At the LDA level, W2Hf2SeSTe6 (#6) shows a volume of the unit cell of 296.8 Å³ and a number of formula units Z of 1.

According to r2SCAN, MnGaIr2O5F3 (#31) has a volume of the unit cell of 266.4 Å³ and a number of formula units Z of 2.

According to MACE-MPA-0 (machine-learned potential), MnFe (#123) has a volume of the unit cell of 21.53 Å³, a number of formula units Z of 1 and a volume per atom of 10.77 Å³.

At the SevenNet-l3i5 (machine-learned potential) level, ZrHfO4 (Pmmn) shows a volume of the unit cell (12 atoms) of 138.1 Å³.

At the PBE+U level, LiCr3Ag4O8 (R-3m) shows a volume of the unit cell (hexagonal axes) of 560.2 Å³, a number of atoms in the cell of 48 and a volume per atom of 11.67 Å³.

At the r2SCAN+D3(BJ) level, C14H10Br4FeS9 (#2) shows a volume of the unit cell (76 atoms) of 1204 Å³.

According to HSE06, CuNbO3 (#148) has a volume of the unit cell (hexagonal axes) of 353.9 Å³ and a number of atoms in the cell of 30.

According to rev-vdW-DF2, nitrogen (#71) has a volume of the unit cell (4 atoms) of 82.66 Å³.

According to r2SCAN+D4, beryllium aluminate (#62) has a volume of the unit cell (28 atoms) of 226.0 Å³.

According to PBEsol, Ga2PCl (#166) has a volume of the unit cell (hexagonal axes) of 232.9 Å³ and a number of atoms in the cell of 12.

According to r2SCAN, Li3YB2N4 (#164) has a volume of the unit cell of 111.2 Å³, a number of formula units Z of 1 and a volume per atom of 11.12 Å³.

At the r2SCAN level, ordered Sr0.75Ca0.25ClF (#99) shows a volume of the unit cell of 229.4 Å³ and a number of atoms in the cell of 12.

At the PET-MAD-S 1.6 (machine-learned potential) level, TaMoW4 (#12) shows a volume of the unit cell (Z = 2) of 194.2 Å³.

According to EAM (force field), WMo2 (#63) has a volume of the unit cell (Z = 4) of 189.5 Å³.

At the r2SCAN level, In3Ga4PAs6 (#160) shows a volume of the unit cell (hexagonal axes, Z = 3) of 1042 Å³.

At the r2SCAN+rVV10 level, CuCd3AlTe5 (#1) shows a volume of the unit cell of 313.3 Å³, a number of formula units Z of 1 and a volume per atom of 31.33 Å³.

At the r2SCAN level, CoPtNi3Al5 (#107) shows a volume of the unit cell (40 atoms) of 487.6 Å³ and a volume per atom of 12.19 Å³.

According to LDA, boron subphosphide (#166) has a volume of the unit cell (hexagonal axes) of 355.6 Å³ and a number of formula units Z of 6.

According to r2SCAN+SOC, ordered Sc3SiTe0.5Se1.5 (#5) has a volume of the unit cell (24 atoms) of 512.5 Å³.

At the LDA level, ordered WS0.75Se1.25 (#156) shows a volume of the unit cell of 222.1 Å³ and a number of atoms in the cell of 12.

According to r2SCAN, Ir2FeAl (#225) has a volume of the unit cell (Z = 4) of 216.5 Å³ and a volume per atom of 13.53 Å³.

At the PBE level, In2GaAlSe6 (#187) shows a volume of the unit cell of 254.4 Å³ and a number of formula units Z of 1.

According to r2SCAN, NaYCo4O8 (F-43m) has a volume of the unit cell (56 atoms) of 585.3 Å³.

According to LC-ωPBE, RbK3Na2P2 (#156) has a volume of the unit cell of 243.9 Å³ and a number of formula units Z of 1.